First-principles data

orthorhombic ordered VOBr0.5Cl0.5 (space group Pmm2) / r2SCAN+U+rVV10 / formation energy from the elements -2.0 eV atom⁻¹
monoclinic CaP2 (space group P2_1/c) / HSE06+SOC / S_undoped(900 K) 20 uV/K
tetragonal HfIr2In (space group I4/mmm) / HSE / calculated band-gap energy 0.0 eV
ordered zincblende In0.5Ga0.5As, Sb_i diffusion, 1+ charge state / r²SCAN (remark: The search reached its limit of time before it had tried every likely hop, so a lower path is likelier than usual) / activation energy for migration along [1 0 0] 0.95 eV
HoCuGe (space group P63/mmc) / r2SCAN+SOC (remark: The undoped crystal's own electrons and holes change the coefficient by 10 μV/K or more up to 10²¹ per cm³ at 300 K, up to 10²¹ at 600 K and up to 10²¹ at 900 K, and the second set's often at heavier doping and lower temperature too. Those values, of which some even have their sign reversed, hang on the overlap, and on giving electrons and holes the same relaxation time. r2SCAN can close a real gap. In the DFT code and without spin-orbit coupling, HSE06 gives these bands no gap) / intrinsic S at room temperature (DOS scattering model) 33 uV/K / intrinsic S at T = 600 K (DOS scattering model) 43 uV/K / intrinsic S at T = 900 K (DOS scattering model) 45 uV/K
tetragonal KMn2AsTe (space group I4mm), (100)-oriented surface / r2SCAN+rVV10 / surface formation energy 0.8 J/m2
triclinic AgRhF6 (space group P-1) / r²SCAN / elastic tensor component C45 -0.3 GPa / elastic tensor component C46 -6.0 GPa / elastic tensor component C56 -11.6 GPa
trigonal Pb2NiF6 (space group P-3) / r2SCAN+U+rVV10 / volume 13 Å³ per atom
CsLiPuCl5 (space group C2/c) / r2SCAN+rVV10 / m(Pu) 4.71 μ_B
monoclinic ordered In0.5Ga1.5O3 (space group Cm) / r²SCAN / shear modulus G 55.7 GPa / elastic modulus (E) 141 GPa / Poisson coefficient 0.26 / crystallographic density Dx 5.97 g/cm³ / bulk modulus under hydrostatic loading 87.1 GPa / universal anisotropy index A^U 1.6
orthorhombic CoIrPd (space group Pmmn) / r²SCAN / size of the Pd NMR quadrupolar coupling CQ 15.3 MHz
C11H18Cl3N2NbO2 (space group P-1) / r2SCAN+rVV10 shifted to the HSE06 gap / refractive index at 589 nm for light polarized at 30° to a 1.67 / index of refraction at 589 nm for light polarized 56° from the c-axis 1.86 / index of refraction at 589 nm for light polarized 47° from the c-axis 2.11